Crystal & Symmetry & System & Functional & Remark & Result \\
\hline
L12-ordered Au$_{3}$Cu & - & $\mathrm{Rh_{Au}}$ defect, on 1 of 24 sublattice sites & PBEsol & - & average DOS within approximately ±0.4 eV of the Fermi level 0.304 states/eV per atom \\
Ti2NbC2N & I4mm & neutral Ti vacancy (next to 5 C and 1 N), 30-atom cell & HISS & - & average DOS within approximately ±0.4 eV of the Fermi level 0.207 states/eV per atom \\
Ga$_{5}$Ni & No. 140 & $\mathrm{Cu_{Ni}}$ defect, on 1 of 4 sublattice sites & HISS & doubtful & average DOS within approximately ±0.4 eV of the Fermi level 0.177 states/eV per atom \\
ordered Sn$_{0.5}$Ge$_{0.5}$Pb$_{5}$ & No. 156 & - & MS2 & - & average DOS within approximately ±0.4 eV of the Fermi level 0.273 states/eV per atom \\
Nb$_{2}$NiSi$_{2}$ & No. 71 & - & LDA & - & average DOS within approximately ±0.4 eV of the Fermi level 0.345 states/eV per atom \\
AlN$_{2}$Ta$_{2}$Ti & No. 129 & - & PBEsol & - & average DOS within approximately ±0.4 eV of the Fermi level 0.574 states/eV per atom; G$_{VRH}$ 109.1 GPa; Hill Young's modulus E$_{H}$ 276.8 GPa; C11 386.5 GPa; C12 218.8 GPa; C13 150.1 GPa \\
Cu$_{3}$In$_{8}$Ir & No. 221 & pressure: 3 GPa & PBEsol & doubtful & average DOS within approximately ±0.4 eV of the Fermi level 0.403 states/eV per atom \\
Pt$_{5}$Re$_{3}$ & No. 65 & - & r²SCAN & - & average DOS within approximately ±0.4 eV of the Fermi level 1.069 states/eV per atom \\
Bi$_{2}$RhY & No. 129 & - & r²SCAN & - & average DOS within approximately ±0.4 eV of the Fermi level 0.641 states/eV per atom \\
CrPPd$_{5}$ & No. 123 & - & r²SCAN & - & average DOS within approximately ±0.4 eV of the Fermi level 0.601 states/eV per atom; spin polarization near E$_{F}$ 64.14 %; largest on-site spin moment 3.571 μ_B \\
Ge$_{3}$Hf$_{3}$Zr$_{2}$ & No. 193 & $\mathrm{Ta_{Zr}}$ defect, on 1 of 8 sublattice sites & r²SCAN+SOC & - & average DOS within approximately ±0.4 eV of the Fermi level 0.478 states/eV per atom \\
CoNi$_{3}$Si$_{8}$ & No. 65 & $\mathrm{Si_{i}}$ (q = 0) defect, 24-site supercell & LAK & - & average DOS within approximately ±0.4 eV of the Fermi level 0.260 states/eV per atom \\